Calculated properties

[r2SCAN+rVV10, against HSE06's band edges] ordered Mg0.25Cd0.75S (P-43m), arsenic dopant on a sulfur site (As_S): donor depth below Ec = 2.07 eV, acceptor CTL w.r.t. VBM = 1.29 eV, depth ΔE of the deepest defect level from the closer of Ec and Ev = 1.29 eV, defect-related photoluminescence (PL) peak energy = 1.00 eV, classical energy barrier to non-radiative capture at the defect = 0.60 eV
[r2SCAN] BiSc6Se3S2 (C2/m): real part of the dielectric function at 633 nm = -1.2, imaginary relative permittivity (2nk) at 633 nm = 6.6
[HSE06] ordered Ga0.5Al0.5O (R-3m): K_HSE06 = 179 GPa, G_HSE06 = 134 GPa, HSE06 Young's modulus = 321 GPa
[r2SCAN] ScAl(BO3)2 (R-3), at a temperature of 300 K: percentage ratio of third-order to harmonic forces under classical thermal sampling = 12, four-phonon share of heat-carrying phonon scattering in per cent = 3, wave-like tunneling share of κL in percent = 2
[HSE06 + spin-orbit coupling] YOF (Pnma), electrons: absolute Seebeck coefficient S(T = 900 K) at doping level N = 1e+18 cm⁻³ = -857 μV K⁻¹, absolute Seebeck coefficient S(T = 900 K) at doping level N = 1e+19 cm⁻³ = -659 μV K⁻¹, absolute Seebeck coefficient S(T = 900 K) at doping level N = 1e+20 cm⁻³ = -460 μV K⁻¹, absolute Seebeck coefficient S(T = 900 K) at doping level N = 1e+21 cm⁻³ = -262 μV K⁻¹
[r2SCAN+rVV10] Ta5N6(0001) [P6_3/mcm]/TiW(111) [Fd-3m] [bcc (111)] stack: W_sep = 4.80 J/m2, shortest interatomic distance across the interface = 2.06 Å, contact potential difference (CPD) = 0.635 eV
[r2SCAN with HSE06 band edges] YAgMgF6 (P4_2nm), zirconium dopant on an yttrium site (Zr_Y): number of unpaired electrons per defect of charge +1 = 0.00, number of unpaired electrons per defect of charge 0 = 1, number of unpaired electrons per defect of charge -1 = 0.00
[r2SCAN] Sr2CoRuO6 (C2/m): volumetric mass density = 6.00 g/cc, signed distance to the hull of all other phases (positive above) = 12 meV/atom, E_coh per atom = 5.24 eV atom⁻¹
[r2SCAN] EuOs2P2 (I4/mmm): stiffness matrix element C11 = 297 GPa, stiffness matrix element C12 = 113 GPa, stiffness matrix element C13 = 53.1 GPa, stiffness matrix element C33 = 66.4 GPa, stiffness matrix element C44 = 37.5 GPa, stiffness matrix element C66 = 141 GPa
[r2SCAN + spin-orbit coupling] KNaCdSnS4 (I-4): SOC-induced valence-band spin splitting = 0.00 meV, spin-orbit-induced spin splitting in the conduction band = 0.00 meV
[r2SCAN] Pd3AgSb8 (R-3): absorptive part ε2 of the interband dielectric function averaged from 800 to 2500 nm = 43
[r2SCAN+rVV10] Rb3BAs2 (C2/c), at 300 K: κph = 0.61 W m-1 K-1, lattice thermal conductivity κl in the absence of isotopic disorder = 0.61 W m-1 K-1, phonon thermal conductivity κph in grains of size 100 nm = 0.53 W m-1 K-1, lattice thermal diffusivity αL = 0.55 mm²/s, CV per unit volume = 1.12 MJ/(m³ K), heat-capacity-weighted anharmonic phonon linewidth as a percentage of frequency = 4.3